Within DFT (r2SCAN), Nd3As2Se (space group Immm) (remark: 4f moments left out) is found to have a total magnetic moment of 0.00 μB per formula unit.
Within DFT-PBE, YNaSe2 (space group Fd-3m) is found to have a total magnetic moment of 0.00 μB per formula unit.
Within hybrid DFT (HSE06), BeK3F5 (space group P-43m) is found to have a total magnetic moment of 0.00 μB per formula unit.
CoMn2Y (space group Cmcm) was studied in DFT (r2SCAN), where its total magnetic moment equals 0.00 μB per formula unit.
BiCl3 (space group P63) was studied in r2SCAN+D4, where its total magnetic moment equals 0.00 μB per formula unit.
Within DFT (r2SCAN), FeEr2Si2 (space group C2/m) (remark: 4f moments left out) is found to have a total magnetic moment of 0.00 μB per formula unit.
Ir4ScBi3O14 (space group R-3m) was studied in DFT (r2SCAN) (remark: the magnetic order is undecided), where its total magnetic moment equals 0.00 μB per formula unit.
Within DFT (r2SCAN), MnCuTeS (space group R3m) is found to have a total magnetic moment of 0.00 μB per formula unit.
Within r2SCAN+U, Ca3LaMn3O9 (space group P1) is found to have a total magnetic moment of 0.00 μB per formula unit.
GaPt6Dy2 (space group C2/m) was studied in DFT (r2SCAN) (remark: 4f moments left out), where its total magnetic moment equals 0.00 μB per formula unit.
MnCaB2O5 (space group P21/c) was studied in r2SCAN+U, where its total magnetic moment equals 0.00 μB per formula unit.
Be3Ni2Co2Si (space group R-3m) was studied in DFT (r2SCAN), where its total magnetic moment equals 0.00 μB per formula unit.
Within DFT (r2SCAN), Cu2RuWO6 (space group P1) is found to have a total magnetic moment of 0.00 μB per formula unit.
Au2GdSi2 (space group I4/mmm) was studied in PBEsol+SOC (remark: other calculations of this phase find no net moment), where its total magnetic moment equals 6.87 μB per formula unit.
C12H14N2O10U (space group P-1) was studied in r2SCAN+rVV10, where its total magnetic moment equals 0.00 μB per formula unit.
Within DFT (r2SCAN), MoCrO3 (space group R3c) is found to have a total magnetic moment of 0.00 μB per formula unit.